Computed values

HfZr2N3 (P-3m1); r2SCAN; total spin moment: 0.00 μB per formula unit
FePtNi2 (Pmma); r²SCAN+rVV10 (remark: another spin order may be lower); total magnetic moment: 5.18 μB per formula unit
BiSbTe2S (R3m); r²SCAN+D4; total magnetic moment per formula unit: 0.00 μB
Ca4Sb2S (I-42d); r²SCAN+rVV10; magnetic moment per formula unit: 0.00 μB
Zn4Te3Se (R3m); r2SCAN; net moment: 0.00 μB per formula unit
V3Cr4 (R3m); r2SCAN; net moment per formula unit: 0.02 μB
MnCoPd2 (C2/m); PBEsol (remark: another spin order may be lower); net magnetic moment per formula unit: 6.08 μB
ZrIn2 (I4_1/amd); r2SCAN; net moment: 0.00 μB/formula unit
CsCoRhF6 (Imma); r²SCAN+U; total spin moment per formula unit: 0.00 μB
ZnAlCrS4 (Imma); r2SCAN; net magnetic moment per formula unit: 0.00 μB
Si2BP (I-42d); r2SCAN; net moment: 0.00 μB per formula unit
CrSn3(PO4)6 (R3); r2SCAN; total spin moment: 0.00 μB per formula unit
CsPt8Si8 (P422); r2SCAN; net magnetic moment: 0.00 μB per formula unit
Na3GaAl2F12 (C2); r2SCAN; net moment: 0.00 μB/formula unit
Ca2Pt3O8 (R-3m); r2SCAN; magnetic moment per formula unit: 0.00 μB
Ce2PtRh5B2 (I4/mmm); PBEsol (remark: another spin order may be lower); net magnetic moment per formula unit: 0.97 μB
Zn4AlP (F-43m); HSE06; net moment per formula unit: 0.00 μB
RuGe3O8 (Immm); MS2 (remark: another spin order may be lower); net moment: 2.00 μB/formula unit
L12 Pd3Fe (Pm-3m); PBE; total magnetic moment: 4.31 μB/formula unit
YNiAl5 (P4/mmm); r2SCAN; total spin moment: 0.00 μB per formula unit
NaAuGa3 (I4mm); r²SCAN+rVV10; magnetic moment: 0.00 μB/formula unit
PtFe2Ni (R-3m); r2SCAN (remark: another spin order may be lower); total spin moment: 7.00 μB per formula unit
AuBO2 (P21/c); r2SCAN; net moment: 0.00 μB per formula unit
Hf7Ge16OsO48 (P2); r2SCAN (remark: the magnetic order is undecided); magnetic moment: 2.00 μB per formula unit